First-principles data

Sr5Cd4In [No. 123]
functional: DFT-r2SCAN
ħω_p: 4.49 eV
r.m.s. Fermi speed: 6.18 ×10⁵ m/s
product of electrical resistivity ρ and carrier mean free path λ: 16.7 ×10⁻¹⁶ Ω m²
plasma frequency along the direction where it is lowest: 4.17 eV
highest plasma frequency ωp in any direction: 4.64 eV
ρ0λ along the best axis: 15.0 ×10⁻¹⁶ Ω m²

SrYAgTe3 [No. 62]
functional: r2SCAN+rVV10
dNN(Ag–Te): 2.84 Å
dNN(Y–Te): 3.04 Å
dNN(Sr–Te): 3.31 Å

a-ZrO2, arsenic atom occupying a zirconium site (AsZr)
functional: DFT-HSE06
remark: this method failed its lab check; a learned potential made the glass
σ of ε(+1/0) − E_VBM over sites: 0.24 eV
σ of ε(0/-1) − E_VBM over sites: 0.33 eV
σ of ε(+1/-1) − E_VBM over sites: 0.25 eV

Pca21 Bi2MoO6(100) on Fd-3m Ge(110)
functional: r2SCAN+rVV10
ideal work of separation: 1.04 J/m^2
shortest interfacial contact distance: 1.82 Å
interface dipole potential: 0.00211 eV

copper(II) metaarsenite [No. 135]
functional: rev-vdW-DF2
isotropic shear modulus: 12.1 GPa
effective isotropic Young modulus Y: 32.2 GPa
effective isotropic Poisson ratio: 0.332
elastic stiffness constant C11: 31.5 GPa
elastic stiffness constant C12: 26.4 GPa
elastic stiffness constant C13: 16.9 GPa

Li3RaP2 [No. 12]
functional: DFT-r2SCAN
bandgap (r2SCAN, SOC not included): 0.77 eV

YAgAu2Al2 [No. 164]
functional: DFT-r2SCAN
spectral width of the hyperbolic regime: 0.00 eV
mean imaginary part of the interband dielectric function from 800 to 2500 nm: 33

LaAg3Si [No. 107]
functional: r2SCAN+SOC
density of electronic states g(E) within roughly 0.2 eV on either side of the Fermi level: 0.494 states/eV per atom

γ-tantalum oxynitride, silicon atom occupying a nitrogen lattice site (SiN), Wyckoff position 4i (0.05, 0, 0.86)
functional: r2SCAN with HSE06 band edges
remark: further charges may be stable
zero-phonon line for hole capture in charge state -1: 2.76 eV
relaxation energy for hole capture in charge state -1: 0.46 eV
mean phonon energy Eph for capture of a hole by the -1 charge state: 57 meV
Huang–Rhys factor S (lower bound, hole capture, q = -1): 8.0
emission maximum assuming radiative hole capture by a center of charge -1: 2.31 eV

SrEu2(PO4)2 [No. 166]
functional: DFT-HSE06
computed energy gap: 3.74 eV

Cs2CaI3Cl [No. 71]
functional: DFT-r2SCAN
unit-cell parameter a: 5.395 Å
unit-cell parameter b: 6.141 Å
length of lattice vector c: 19.67 Å
mass density: 3.679 g/cc
average nearest-neighbor distance: 3.218 Å

YF3 (001) (β-YF3 type) covered by TiAl (101)
functional: r2SCAN+rVV10
equilibrium interfacial distance d0: 1.49 Å